{"formula": "In4Na16SiTe12", "sg": "I23", "xc": "r2SCAN with the gap of HSE06, with independent particles", "k (film, λ = 248 nm)": 1.67, "index of refraction of the film at 248 nm": 2.58}
{"formula": "CoAsS", "sg": "Pmn21", "xc": "r2SCAN with the gap of HSE06, with independent particles", "k (film, λ = 248 nm)": 2.78, "index of refraction of the film at 248 nm": 2.84}
{"formula": "bismuth indium oxide (Bi2In3O8)", "sg": "C2/m", "xc": "r2SCAN, with independent particles", "k (film, λ = 248 nm)": 0.79, "index of refraction of the film at 248 nm": 2.41}